First-principles data

Task: estimate the DFT (r2SCAN) result for Au6Zn6Ga in P6/mmm.
Answer: plasma frequency 6.21 eV, v$_F$,rms 9.69 ×10⁵ m/s, ρλ 14.0 ×10⁻¹⁶ Ω m², lowest plasma frequency ω$_p$ 6.20 eV, plasma frequency along the direction where it is highest 6.22 eV and product of bulk resistivity and mean free path (ρ$_{0λ}$) along the optimal axis 13.5 ×10⁻¹⁶ Ω m²

Task: estimate the hybrid DFT (HSE06) result for a Ga–Sn defect pair (Ga$_\text{Zn}$–Sn$_\text{In}$) in monoclinic indium gallium zinc oxide InGaZnO$_4$ in No. 10 (ordered alloy structure) (remark: shallow levels aren't counted).
Answer: only thermodynamically stable charge state 2 e

Q: What does r2SCAN+rVV10 with HSE06 band edges give for an orthorhombic perovskite NaMgF$_3$(001)/tetragonal CuInS$_2$(110) stack?
A: The valence band offset of the film with respect to the substrate is -5.22 eV and the conduction band offset of the film with respect to the substrate is 3.20 eV.

Q: What does hybrid DFT (HSE06) give for a tetragonal ZnSnP$_2$(110)/tetragonal AlGaAs$_2$(100) [zincblende (110)] stack (remark: not checked against measurements)?
A: The valence band offset of the film with respect to the substrate is -0.09 eV and the conduction band offset of the film with respect to the substrate is -0.13 eV.

Q: What does r2SCAN+rVV10 give for K3Ce2NpSe6 in C2/m?
A: The valence-band separation E$_{v1}$ − E$_{v2}$ within the VBM spin channel is 0.00 eV and the E$_{VBM}$ − E$_{VBM}$(opposite spin) is 1.66 eV.

Task: estimate the r2SCAN+rVV10 result for the MoSi2-type TaNi$_2$(110)/cubic ScF$_3$(110) interface.
Answer: shortest interfacial contact distance 1.97 angstrom and interfacial dipole shift -1.95 eV

Task: estimate the r2SCAN with spin–orbit coupling result for p-type carriers in tetragonal La$_2$HfN$_2$Se$_2$ in No. 139 (remark: The undoped crystal's own electrons and holes change the coefficient by 10 μV/K or more up to 10¹⁸ per cm³ at 900 K, and the second set's often at heavier doping and lower temperature too. Those values hang on the gap, and on giving electrons and holes the same relaxation time. r2SCAN usually makes a gap too narrow. HSE06 gives these bands a gap of 1.59 eV).
Answer: peak thermoelectric power factor per relaxation time at 300 K 3.6 ×10¹⁰ W/(m K² s), peak thermoelectric power factor per relaxation time at 600 K 12 ×10¹⁰ W/(m K² s) and peak thermoelectric power factor per relaxation time at 900 K 23 ×10¹⁰ W/(m K² s)

Task: estimate the DFT (r2SCAN) result for orthorhombic intermetallic FePdAu in No. 63.
Answer: ρλ product along the least favorable axis 14.3 ×10⁻¹⁶ Ω m² and spin polarisation of the current 63 %

Q: What does Stillinger-Weber (force field) give for trigonal Zn$_6$SSe$_4$Te in No. 156 (remark: without LO-TO splitting)?
A: The maximum zone-center phonon frequency (no LO-TO splitting) is 426 1/cm.

Q: What does r2SCAN+rVV10 give for the tetragonal Ba$_2$Nb$_5$O$_9$(001)/L12 CuAu$_3$(100) interface?
A: The interface separation energy is 1.82 J m⁻², the shortest interfacial contact distance is 3.49 angstrom and the Φ(film) − Φ(substrate) is -2.71 eV.

Task: estimate the r2SCAN+rVV10 result for monoclinic Be$_2$Br$_3$Cl in No. 8.
Answer: mean Bader basin volume V$_{Bader}$ of Be 2.0 Å^3, mean Bader basin volume V$_{Bader}$ of Br 38.2 Å^3 and mean Bader basin volume V$_{Bader}$ of Cl 33.0 Å^3

Task: estimate the r2SCAN+U result for rhombohedral sodium silver plutonium chloride NaAg$_2$PuCl$_6$ in No. 148.
Answer: mean Bader basin volume V$_{Bader}$ of Na 9.2 Å^3, mean Bader basin volume V$_{Bader}$ of Ag 20.3 Å^3, mean Bader basin volume V$_{Bader}$ of Pu 20.6 Å^3 and mean Bader basin volume V$_{Bader}$ of Cl 31.9 Å^3